Task: estimate the DFT (r2SCAN) result for Ba2 Cu3 Ge4 Zn1 in P-4m2.
Answer: unit-cell volume (10 atoms) 202.9 Å³

Task: estimate the SCAN result for Ba1 Cd1 Sr2 Te4 in Cmmm.
Answer: volume of the unit cell 584.9 Å³ and number of formula units Z 2

Task: estimate the hybrid DFT (HSE06) result for Hf4CoPd in P4/mmm.
Answer: unit-cell volume 114.3 Å³ and number of formula units Z 1

Q: What does DFT-LDA give for Al1 Nb1 O6 Pb1 Sr1 in F-43m?
A: The unit cell volume is 460.8 Å³, the number of formula units Z is 4 and the volume per atom is 11.52 Å³.

Task: estimate the DFT (PBEsol) result for WNiB in Pnma.
Answer: unit cell volume (12 atoms) 121.8 Å³

Q: What does PET-OMAD-S (machine-learned potential) give for Ge1 Sn3 in P2/m?
A: The unit cell volume is 253.3 Å³, the number of atoms in the cell is 8 and the volume per atom is 31.66 Å³.

Q: What does rVV10 give for C10H10At2N2Pd in C2/m?
A: The cell volume V (Z = 2) is 656.7 Å³.

Q: What does DFT (r2SCAN) give for O6 Ru1 Y2 Zn1 in P21/c?
A: The volume of the conventional unit cell (20 atoms) is 231.4 Å³.

Task: estimate the OFR2 result for O1 Ta1 in P4/nmm.
Answer: unit cell volume (4 atoms) 45.38 Å³ and volume per atom 11.35 Å³

Q: What does DFT (r2SCAN) give for Mo1 O1 in I4/mmm?
A: The cell volume (Z = 4) is 105.8 Å³ and the volume per atom is 13.22 Å³.

Q: What does DFT (PBEsol) give for Pt1 Sr1 Te1 in I41md?
A: The cell volume (Z = 4) is 314.1 Å³.

Q: What does rVV10 give for Cl2 Se1 Zn2 in C2/m (remark: doubtful: it relaxed to a cell whose proportions differ from the given one's by over 8%)?
A: The unit cell volume (Z = 2) is 211.3 Å³.

Task: estimate the r2SCAN+rVV10 result for La2PoTe3 in P-4m2.
Answer: volume of the unit cell 195.9 Å³ and number of formula units Z 1

Task: estimate the DFT (r2SCAN) result for alpha-quartz GeO2 in P3221.
Answer: unit-cell volume (Z = 3) 122.3 Å³ and volume per atom 13.58 Å³

Task: estimate the PBE+D3(BJ) result for Ga2TeSe in P3m1.
Answer: unit-cell volume 217.2 Å³, number of formula units Z 2 and volume per atom 27.15 Å³

Task: estimate the r2SCAN+D3(BJ)-ATM result for Ba1 Ge1 Li2 Se4 in I-42m.
Answer: conventional cell volume (16 atoms) 406.3 Å³

Q: What does DFT (r2SCAN) give for Al4 As6 Ga3 In1 N2 in Cm?
A: The cell volume V is 682.8 Å³ and the number of atoms in the cell is 32.

Q: What does DFT (r2SCAN) give for Al3 Au1 Si2 Zr3 in P-62m?
A: The unit cell volume is 156.2 Å³, the number of atoms in the cell is 9 and the volume per atom is 17.35 Å³.

Task: estimate the DFT (r2SCAN) result for Ge1 Y1 Zn2 in P4/mmm.
Answer: volume of the unit cell 74.52 Å³, number of formula units Z 1 and volume per atom 18.63 Å³

Q: What does DFT-LDA give for Al2 S3 in I41md?
A: The unit cell volume is 454.5 Å³ and the number of atoms in the cell is 20.

Q: What does DFT (r2SCAN) give for N1 Zr2 in P42/mnm?
A: The volume of the unit cell (Z = 2) is 96.84 Å³ and the volume per atom is 16.14 Å³.

Q: What does DFT (r2SCAN) give for Al1 Fe1 Hf2 in P4/mmm?
A: The volume of the conventional unit cell (Z = 1) is 69.40 Å³.

Task: estimate the DFT (r2SCAN) result for Sb2 Sr1 in P21/m.
Answer: volume of the conventional unit cell 195.7 Å³ and number of atoms in the cell 6

Task: estimate the MACE-MPA-0+D3(BJ) (machine-learned potential) result for Mg3ZnO4 in Pm-3m.
Answer: cell volume 76.02 Å³ and number of formula units Z 1